Q: What does LDA give for Ba2FeO6Ru (Fm-3m, #225) (remark: other calculations of this phase find no net moment)?
A: The total spin moment per formula unit is 5.22 μB.

Q: What does r2SCAN give for B2HfO5 (P4/nbm, #125)?
A: The total spin moment per formula unit is 0.00 μB.

Task: estimate the r2SCAN result for γ-samarium metaborate (remark: 4f moments left out).
Answer: total spin moment per formula unit 0.00 μB

Task: estimate the B3LYP result for BiLuO4 (P4/nbm, #125).
Answer: total spin moment per formula unit 0.00 μB